First-principles data

Q: What does r2SCAN give for CaAg4Al in Cmmm?
A: The elastic constant (C11) is 116 GPa, the elastic constant (C12) is 50.1 GPa, the elastic constant (C13) is 58.1 GPa, the elastic constant (C22) is 115 GPa, the elastic constant (C23) is 57.6 GPa and the elastic constant (C33) is 143 GPa.

Q: What does r2SCAN give for SrMg(CO3)2 in R-3?
A: The elastic constant (C15) is -16.4 GPa.

Q: What does r2SCAN give for Ag6Sn in R-3m (remark: elastically unstable)?
A: The elastic constant (C11) is 147 GPa, the elastic constant (C12) is 76.1 GPa, the elastic constant (C13) is 60.0 GPa, the elastic constant (C33) is 159 GPa, the elastic constant (C44) is 13.9 GPa and the elastic constant (C14) is 24.2 GPa.

Task: estimate the r2SCAN result for Ca2NiCuGa in Imm2.
Answer: elastic constant (C44) 27.2 GPa, elastic constant (C55) 45.9 GPa and elastic constant (C66) 18.5 GPa

Q: What does r2SCAN give for VCr2Ir5 in Immm?
A: The elastic constant (C44) is 241 GPa, the elastic constant (C55) is 240 GPa and the elastic constant (C66) is 132 GPa.

Q: What does r2SCAN give for Co4RhGa5 in P4/mmm?
A: The elastic constant (C11) is 266 GPa, the elastic constant (C12) is 149 GPa, the elastic constant (C13) is 144 GPa, the elastic constant (C33) is 315 GPa, the elastic constant (C44) is 111 GPa and the elastic constant (C66) is 118 GPa.

Task: estimate the r2SCAN result for AgCuGa2Se4 in I-4.
Answer: elastic constant (C16) 0.6 GPa

Task: estimate the r²SCAN+rVV10 result for Sm(IO3)3·2H2O in P-1.
Answer: elastic constant (C24) 2.6 GPa, elastic constant (C25) -0.8 GPa, elastic constant (C26) -1.4 GPa, elastic constant (C34) -7.3 GPa, elastic constant (C35) 4.4 GPa and elastic constant (C36) -5.2 GPa

Q: What does r2SCAN give for ZrNi9Al2 in P4/mmm?
A: The elastic constant (C11) is 286 GPa, the elastic constant (C12) is 143 GPa, the elastic constant (C13) is 162 GPa, the elastic constant (C33) is 262 GPa, the elastic constant (C44) is 131 GPa and the elastic constant (C66) is 119 GPa.

Q: What does r2SCAN give for BaSrAg2Te2F2 in P4mm?
A: The elastic constant (C11) is 90.4 GPa, the elastic constant (C12) is 27.5 GPa, the elastic constant (C13) is 38.7 GPa, the elastic constant (C33) is 54.5 GPa, the elastic constant (C44) is 21.6 GPa and the elastic constant (C66) is 18.7 GPa.

Task: estimate the r²SCAN+rVV10 result for CuOF2 in C2/m.
Answer: elastic constant (C11) 43.3 GPa, elastic constant (C12) 23.7 GPa, elastic constant (C13) 22.6 GPa, elastic constant (C22) 161 GPa, elastic constant (C23) 14.4 GPa and elastic constant (C33) 21.8 GPa

Q: What does r2SCAN give for VRh2Pt4 in C2/m?
A: The elastic constant (C46) is 5.7 GPa.

Task: estimate the r2SCAN result for Ca2MgPt4Ga3 in P-4m2.
Answer: elastic constant (C11) 138 GPa, elastic constant (C12) 90.8 GPa, elastic constant (C13) 93.5 GPa, elastic constant (C33) 172 GPa, elastic constant (C44) 37.4 GPa and elastic constant (C66) 54.0 GPa

Q: What does r2SCAN give for MnPd3 in I4/mmm?
A: The elastic constant (C11) is 194 GPa, the elastic constant (C12) is 138 GPa, the elastic constant (C13) is 143 GPa, the elastic constant (C33) is 202 GPa, the elastic constant (C44) is 80.3 GPa and the elastic constant (C66) is 85.8 GPa.

Q: What does r²SCAN+U give for K2CoCr4O14·2H2O in P-1?
A: The elastic constant (C44) is 14.5 GPa, the elastic constant (C55) is 13.8 GPa, the elastic constant (C66) is 21.2 GPa, the elastic constant (C14) is 3.3 GPa, the elastic constant (C15) is 3.8 GPa and the elastic constant (C16) is -0.4 GPa.

Q: What does r2SCAN give for Sr2Rh3Sn in R-3m?
A: The elastic constant (C11) is 159 GPa, the elastic constant (C12) is 56.2 GPa, the elastic constant (C13) is 72.9 GPa, the elastic constant (C33) is 185 GPa, the elastic constant (C44) is 34.7 GPa and the elastic constant (C14) is 8.6 GPa.